DFT results

We ran r²SCAN on orthorhombic Al6PAs5 (#21) and found that its unit-cell volume (24 atoms) is 539.3 Å³.